DFT results

Crystal; Symmetry; Case; Theory; Remark; Result
K2Hg3Te2; C2/m; -; r2SCAN+rVV10; -; "energy above hull 45 meV/atom; cohesive energy 1.88 eV/atom; density 7.09 g/cm³; formation energy with spin-orbit coupling -0.585 eV/atom"
AgMg2GaS4; I-42m; -; r2SCAN meta-GGA; -; "density 3.33 g/cm³; energy above competing phases 12 meV/atom; cohesive energy 3.76 eV/atom"
TaMn2B4; Immm; -; r2SCAN meta-GGA; -; "vibrational free energy (50 K) 84 meV/atom; vibrational free energy (100 K) 83 meV/atom; vibrational free energy (200 K) 78 meV/atom; vibrational free energy (298 K) 66 meV/atom; vibrational free energy (600 K) -1 meV/atom; vibrational free energy (1000 K) -143 meV/atom"
half-Heusler TiPtSn; -; -; r2SCAN meta-GGA; -; "lattice thermal conductivity along a at 300 K by the Boltzmann equation in r2SCAN 18.55 W/(m K); lattice thermal conductivity along b at 300 K by the Boltzmann equation in r2SCAN 18.55 W/(m K); lattice thermal conductivity along c at 300 K by the Boltzmann equation in r2SCAN 18.55 W/(m K); free path beyond which half of the heat is carried at 300 K by the Boltzmann equation in r2SCAN 143.7 nm; mean lattice thermal conductivity with one isotope of each element at 300 K by the Boltzmann equation in r2SCAN 19.04 W/(m K); share of the heat-carrying phonons' scattering that is by four-phonon collisions at 300 K by the Boltzmann equation in r2SCAN 5.0 %"
LaSn2; Cmmm; -; r2SCAN meta-GGA; -; "mean Bader charge (La) 1.35 e; mean Bader charge (Sn) -0.68 e"
zirconium trisulphide; Cmcm; hole carriers; HSE06 + SOC; -; "Seebeck coefficient at 300 K (doping 1e+18 per cm³) 559 μV/K; Seebeck coefficient at 300 K (doping 1e+19 per cm³) 364 μV/K; Seebeck coefficient at 300 K (doping 1e+20 per cm³) 190 μV/K; Seebeck coefficient at 300 K (doping 1e+21 per cm³) 92 μV/K"
BaFeN3; Cmcm; -; r2SCAN meta-GGA; -; magnetic moment 0.00 μB/atom
BaCaGaF7; P2/c; -; r2SCAN meta-GGA; without LO-TO splitting; highest zone-center phonon 583 cm-1
Sr2Mn2Ni15; R-3m; -; r2SCAN + SOC; -; "magnetic anisotropy constant 1.40 MJ/m³; magnetic anisotropy energy 0.13 meV per magnetic atom; magnetic anisotropy field 4.6 T; magnetic hardness parameter 1.75; bound on the energy product 114 kJ/m³; spin magnetisation 0.76 T"
AuSb; I4/mmm; -; r2SCAN meta-GGA; -; volume 23.6 Å³/atom
TlBi2O4Br; P4/mmm; -; r2SCAN meta-GGA; -; "electrons per atom (filled shells, Tl 6s) 0.8; band centre from the valence band top (filled shells, Tl 6s) -5.49 eV; electrons per atom (filled shells, Tl 6p) 0.7; band centre from the valence band top (filled shells, Tl 6p) -3.30 eV; electrons per atom (filled shells, Bi 6s) 1.7; band centre from the valence band top (filled shells, Bi 6s) -8.46 eV"
H-lanthanum orthoborate; -; O vacancy (V_O), crystallographic site 2e at (0.83, 0.25, 0.88), synthesis conditions most favoring the defect; r2SCAN with HSE06 band edges; -; "formation energy with Fermi level at valence band top (charge +2) -5.53 eV; formation energy with Fermi level at valence band top (charge +1) -1.58 eV; formation energy with Fermi level at valence band top (charge 0) 1.74 eV; formation energy with Fermi level at valence band top (charge -1) 6.93 eV; formation energy with Fermi level at valence band top (charge -2) 12.45 eV"
HgGa4As4Se; R3m; Se-site F (F_Se); r2SCAN+rVV10 with HSE06 band edges; -; "zero phonon line (electron capture at charge 0) 0.77 eV; relaxation energy (electron capture at charge 0) 0.23 eV; mean phonon energy (electron capture at charge 0) 22 meV; lower bound on the Huang Rhys factor (electron capture at charge 0) 10.5; classical barrier to nonradiative capture (electron capture at charge 0) 0.31 eV; emission peak if radiative (electron capture at charge 0) 0.54 eV"
Ba2TiNbO6; Fm-3m; -; r2SCAN+U; -; "reflectance (450 nm) 12 %; reflectance (550 nm) 8 %; reflectance (633 nm) 4 %; reflectance (650 nm) 3 %"
MnAsTe2; R-3m; 2 + 2 superlattice; DFT (PBEsol); -; "density 6.944 g/cm³; mean distance to the nearest neighbour 2.793 Å; lattice constant a 3.886 Å; lattice constant c 42.24 Å; mean distance from As to its 6 nearest neighbours 2.956 Å; mean distance from Mn to its 6 nearest neighbours 2.755 Å"
BiAlTeCl4; I-4; -; r2SCAN shifted to the HSE06 gap + SOC; -; "refractive index at 589 nm (across c) 2.45; refractive index at 589 nm (along c) 2.50"